film of Nb<sub>3</sub>B<sub>4</sub>(011) on SrZn<sub>2</sub>As<sub>2</sub>(0001) by r²SCAN+rVV10 (remark: this method failed a lab check: work of separation) → work of separation W<sub>sep</sub> 2.73 J m-2
film of BaO(100) on BaMoO<sub>4</sub>(001) by r²SCAN+rVV10 → work of separation W<sub>sep</sub> 0.691 J m-2, shortest nearest-neighbour distance across the interface 2.70 Å, interface dipole potential step ΔV -1.40 eV
BL PbAs<sub>2</sub>Te<sub>4</sub> by r²SCAN+rVV10 (remark: this method failed a lab check: work of separation) → ideal work of separation 0.340 J m-2
film of NaBr(100) on BaAgSb(10-10) by r²SCAN+rVV10 → work of separation W<sub>sep</sub> 0.277 J m-2, shortest nearest-neighbour distance across the interface 2.71 Å, interface dipole potential step ΔV -0.476 eV
film of SnSe<sub>2</sub>(0001) on Ta<sub>3</sub>N<sub>5</sub>(001) by r²SCAN+rVV10 → work of separation W<sub>sep</sub> 0.580 J m-2, shortest nearest-neighbour distance across the interface 2.83 Å, interface dipole potential step ΔV 0.470 eV
R32 Ni3Se2(10-11) on Fm-3m SnF3(100) by r²SCAN+rVV10 (remark: this method failed a lab check: work of separation) → work of separation W<sub>sep</sub> 0.46 J m-2
film of Mo<sub>3</sub>Te<sub>4</sub>(10-11) on rhombohedral Al<sub>2</sub>O<sub>3</sub>(01-12) by r²SCAN+rVV10 (remark: this method failed a lab check: work of separation) → work of separation W<sub>sep</sub> 0.646 J m-2
P63/mmc Mg(0001) on I4/mcm CuAl2(110) by r²SCAN+rVV10 → work of separation W<sub>sep</sub> 1.66 J m-2, shortest nearest-neighbour distance across the interface 2.64 Å, interfacial contact potential -0.52 eV
film of Zr<sub>2</sub>Si(101) on BaPd(010) by r²SCAN+rVV10 → work of separation W<sub>sep</sub> 1.49 J m-2, shortest nearest-neighbour distance across the interface 2.43 Å, interfacial contact potential 1.17 eV
film of IrF<sub>3</sub>(01-12) on LaRhO<sub>3</sub>(110) by r²SCAN+rVV10 → work of separation W<sub>sep</sub> 2.07 J m-2, shortest nearest-neighbour distance across the interface 2.10 Å, interface dipole potential step ΔV 3.61 eV
film of Ti<sub>2</sub>AlN(0001) on GaSb(111)A, lattice match 2 by r²SCAN+rVV10 (remark: this method failed a lab check: work of separation) → work of separation W<sub>sep</sub> 3.21 J m-2
Fm-3m MgSe(100) on Pm-3m BaSnO3(100) by r²SCAN+rVV10 → work of separation W<sub>sep</sub> 0.950 J m-2, shortest nearest-neighbour distance across the interface 2.09 Å, interface dipole potential step ΔV 1.00 eV
Fm-3m CaS(100) on Pa-3 PtP2(100) by r²SCAN+rVV10 → work of separation W<sub>sep</sub> 0.800 J m-2, shortest nearest-neighbour distance across the interface 2.83 Å, interface dipole potential step ΔV -1.16 eV
film of TaVO<sub>5</sub>(100) on BaMg<sub>2</sub>As<sub>2</sub>(10-11) by r²SCAN+rVV10 → work of separation W<sub>sep</sub> 0.46 J m-2, shortest nearest-neighbour distance across the interface 1.95 Å
film of CdTe(100) on monoclinic Al<sub>2</sub>O<sub>3</sub>(100) by r²SCAN+rVV10 → work of separation W<sub>sep</sub> 0.30 J m-2, shortest nearest-neighbour distance across the interface 2.68 Å, interface dipole potential step ΔV 0.66 eV
film of Bi<sub>2</sub>O<sub>2</sub>Se(101) on SrAgP(0001) by r²SCAN+rVV10 → work of separation W<sub>sep</sub> 0.98 J m-2, shortest nearest-neighbour distance across the interface 2.36 Å
film of V<sub>3</sub>B<sub>4</sub>(001) on YPt<sub>2</sub>(110) by r²SCAN+rVV10 → work of separation W<sub>sep</sub> 3.87 J m-2, shortest nearest-neighbour distance across the interface 2.24 Å, interfacial contact potential -0.38 eV
film of CoSi<sub>2</sub>(110) on Cu<sub>3</sub>Au(110) by r²SCAN+rVV10 → work of separation W<sub>sep</sub> 3.09 J m-2, shortest nearest-neighbour distance across the interface 2.32 Å, interfacial contact potential 0.544 eV
film of LaCu<sub>2</sub>(0001) on TiO<sub>2</sub>(101) (I4<sub>1</sub>/amd) by r²SCAN+rVV10 (remark: this method failed a lab check: work of separation) → work of separation W<sub>sep</sub> 2.05 J m-2
film of SrSn(010) on CaSb<sub>2</sub>O<sub>6</sub>(10-11) by r²SCAN+rVV10 (remark: this method failed a lab check: work of separation) → work of separation W<sub>sep</sub> 1.79 J m-2
film of V<sub>3</sub>B<sub>4</sub>(110) on rock-salt NbN(100) by r²SCAN+rVV10 → work of separation W<sub>sep</sub> 3.86 J m-2, shortest nearest-neighbour distance across the interface 2.10 Å, interfacial contact potential 1.69 eV
film of TaB<sub>2</sub>(10-11) on YGe(010), lattice match 4 by r²SCAN+rVV10 → work of separation W<sub>sep</sub> 2.29 J m-2, shortest nearest-neighbour distance across the interface 2.15 Å, interfacial contact potential 0.0320 eV
film of B<sub>13</sub>C<sub>2</sub>(01-12) on Ru(10-10), lattice match 4 by r²SCAN+rVV10 → work of separation W<sub>sep</sub> 4.64 J m-2, shortest nearest-neighbour distance across the interface 1.91 Å, interfacial contact potential 0.306 eV
film of Dy<sub>2</sub>O<sub>3</sub>(110) on rhombohedral LaAlO<sub>3</sub>(11-20) by r²SCAN+rVV10 → work of separation W<sub>sep</sub> 1.59 J m-2, shortest nearest-neighbour distance across the interface 2.18 Å, interface dipole potential step ΔV -1.77 eV
Ia-3 Lu2O3(100) on Pnna GeAsSe(001) by r²SCAN+rVV10 → work of separation W<sub>sep</sub> 0.90 J m-2, shortest nearest-neighbour distance across the interface 1.80 Å, interface dipole potential step ΔV -0.89 eV
film of CoGa(110) on Pd<sub>7</sub>Se<sub>2</sub>(001) by r²SCAN+rVV10 → work of separation W<sub>sep</sub> 2.54 J m-2, shortest nearest-neighbour distance across the interface 2.36 Å, interfacial contact potential 0.06 eV
film of Cu<sub>3</sub>Au(100) on Ni<sub>3</sub>Sn<sub>4</sub>(001) by r²SCAN+rVV10 → work of separation W<sub>sep</sub> 2.59 J m-2, shortest nearest-neighbour distance across the interface 2.33 Å, interfacial contact potential 0.0907 eV
film of PtP<sub>2</sub>(100) on Mg<sub>2</sub>NF(001) by r²SCAN+rVV10 → work of separation W<sub>sep</sub> 1.46 J m-2, shortest nearest-neighbour distance across the interface 1.80 Å, interface dipole potential step ΔV 2.85 eV
film of SrHfO<sub>3</sub>(010) on IrAs<sub>3</sub>(100) by r²SCAN+rVV10 → work of separation W<sub>sep</sub> 0.92 J m-2, shortest nearest-neighbour distance across the interface 1.84 Å, interface dipole potential step ΔV -2.77 eV
I4/mmm In(001) on P4/mmm TiAlN2(001) [rock salt (100)] by r²SCAN+rVV10 → work of separation W<sub>sep</sub> 1.38 J m-2, shortest nearest-neighbour distance across the interface 2.64 Å, interfacial contact potential 2.38 eV
film of MnAs(10-10) on Si<sub>3</sub>Ge(112) [diamond structure (110)] by r²SCAN+rVV10 (remark: this method failed a lab check: work of separation) → work of separation W<sub>sep</sub> 2.25 J m-2
C49-type TiSi<sub>2</sub>(111)–Al(111) interface by r²SCAN+rVV10 → work of separation W<sub>sep</sub> 1.92 J m-2, adhesion work (no more than twice the surface energy of the metal) 1.92 J m-2, θ<sub>c</sub> 30 degrees, interfacial distance 1.90 Å